First-principles data

Q: What does PBEsol give for Sr2Zn3Al5 [P-4m2, No. 115]?
A: The cell volume V (Z = 1) is 205.7 Å³.

Q: What does r2SCAN give for FeCu12In3 [P4/mmm, No. 123]?
A: The cell volume V (Z = 1) is 213.2 Å³.

Q: What does r2SCAN give for Hf6In2N [Fm-3m, No. 225]?
A: The cell volume V (Z = 4) is 701.3 Å³.

Task: estimate the r2SCAN+rVV10 result for Ga4GeS4 [Pa-3, No. 205].
Answer: cell volume V (Z = 8) 1498 Å³

Q: What does SCAN give for vulcanite CuTe?
A: The cell volume V is 92.76 Å³ and the number of formula units Z is 2.

Task: estimate the r2SCAN result for La2ZrO5 [C2/c, No. 15].
Answer: cell volume V 491.2 Å³ and number of formula units Z 4

Q: What does LDA give for Ta2O5 [Pmmn, No. 59]?
A: The cell volume V is 186.6 Å³ and the number of atoms in the cell is 14.

Q: What does r2SCAN give for VW2Os [P42/mmc, No. 131]?
A: The cell volume V (Z = 2) is 119.8 Å³.

Task: estimate the HSE06 result for CdY2Ag [P4/mmm, No. 123].
Answer: cell volume V (Z = 1) 101.2 Å³

Task: estimate the rSCAN result for Li2Be2PAs [P-6m2, No. 187].
Answer: cell volume V 89.90 Å³ and number of formula units Z 1

Q: What does r2SCAN+U give for LiCaMnF6 [C2/c, No. 15]?
A: The cell volume V (36 atoms) is 444.6 Å³.

Task: estimate the PBE result for V3Fe9Al2Si2 [P4mm, No. 99].
Answer: cell volume V 180.5 Å³ and number of formula units Z 1

Task: estimate the r2SCAN result for Ti3Re2Ga [P4/mmm, No. 123].
Answer: cell volume V (Z = 1) 91.32 Å³

Task: estimate the PBE result for L12 Ni3Ge.
Answer: cell volume V (Z = 1) 45.78 Å³

Task: estimate the MACE-MPA-0 (machine-learned potential) result for Ti2RuAl [Immm].
Answer: cell volume V (Z = 2) 123.2 Å³

Q: What does r2SCAN give for WMo2N3 [Cmc21, No. 36]?
A: The cell volume V (Z = 4) is 241.0 Å³.

Q: What does PET-OMAD-S (machine-learned potential) give for Sn4SiGe3 [Cm]?
A: The cell volume V is 449.6 Å³ and the number of formula units Z is 2.

Task: estimate the r2SCAN result for Gd3Y5O12 [R-3, No. 148].
Answer: cell volume V (hexagonal axes, Z = 6) 1828 Å³

Task: estimate the PET-OMat-S (machine-learned potential) result for WMo5N6 [P-3m1, No. 164].
Answer: cell volume V (12 atoms) 120.9 Å³

Q: What does optB86b-vdW give for arsenopyrite-type RuSbTe?
A: The cell volume V is 267.7 Å³ and the number of atoms in the cell is 12.

Q: What does r2SCAN+rVV10 give for CsAgThTe3 [Cmcm, No. 63]?
A: The cell volume V is 886.6 Å³ and the number of atoms in the cell is 24.

Q: What does BLYP give for Mn4Nb2O9 [P-3c1, No. 165]?
A: The cell volume V is 362.7 Å³ and the number of atoms in the cell is 30.

Task: estimate the r2SCAN result for AlB2-type ScB2 [P6/mmm, No. 191].
Answer: cell volume V (Z = 1) 30.15 Å³

Q: What does r2SCAN give for TiNb [Fd-3m, No. 227]?
A: The cell volume V (16 atoms) is 280.5 Å³.